{"compound": "MgHg2Se2S", "space_group": "Cmc21", "system": "electrons", "method": "HSE06 + spin-orbit coupling", "S at carrier concentration 1e+18 cm⁻³ and T = 600 K [uV/K]": -321, "S at carrier concentration 1e+19 cm⁻³ and T = 600 K [uV/K]": -145, "S at carrier concentration 1e+20 cm⁻³ and T = 600 K [uV/K]": -45}
{"compound": "Cu1 Ga1 Se1 Te1", "space_group": "I212121", "system": "positive charge carriers (holes)", "method": "r2SCAN + spin-orbit coupling", "remark": "The undoped crystal's own electrons and holes change the coefficient by 10 μV/K or more up to 10¹⁸ per cm³ at 600 K and up to 10¹⁹ at 900 K, and the second set's often at heavier doping and lower temperature too. Those values, of which some even have their sign reversed, hang on the gap, and on giving electrons and holes the same relaxation time. r2SCAN usually makes a gap too narrow. HSE06 gives these bands a gap of 1.09 eV", "S at carrier concentration 1e+18 cm⁻³ and T = 600 K [uV/K]": 502, "S at carrier concentration 1e+19 cm⁻³ and T = 600 K [uV/K]": 382, "S at carrier concentration 1e+20 cm⁻³ and T = 600 K [uV/K]": 204, "S at carrier concentration 1e+21 cm⁻³ and T = 600 K [uV/K]": 94}
{"compound": "Cu2ScInO4", "space_group": "P-3m1", "system": "holes", "method": "r2SCAN + spin-orbit coupling", "remark": "The undoped crystal's own electrons and holes change the coefficient by 10 μV/K or more up to 10¹⁹ per cm³ at 900 K, and the second set's often at heavier doping and lower temperature too. Those values hang on the gap, and on giving electrons and holes the same relaxation time. r2SCAN usually makes a gap too narrow. HSE06 gives these bands a gap of 2.10 eV", "S at carrier concentration 1e+18 cm⁻³ and T = 600 K [uV/K]": 857, "S at carrier concentration 1e+19 cm⁻³ and T = 600 K [uV/K]": 660, "S at carrier concentration 1e+20 cm⁻³ and T = 600 K [uV/K]": 461, "S at carrier concentration 1e+21 cm⁻³ and T = 600 K [uV/K]": 262}
{"compound": "H3 N1 Na1 O3 P1", "space_group": "P63", "system": "positive charge carriers (holes)", "method": "r2SCAN + spin-orbit coupling", "remark": "The holes are so heavy that they may hop rather than move in bands, which the calculation assumes", "S at carrier concentration 1e+18 cm⁻³ and T = 600 K [uV/K]": 835, "S at carrier concentration 1e+19 cm⁻³ and T = 600 K [uV/K]": 637, "S at carrier concentration 1e+20 cm⁻³ and T = 600 K [uV/K]": 438, "S at carrier concentration 1e+21 cm⁻³ and T = 600 K [uV/K]": 238}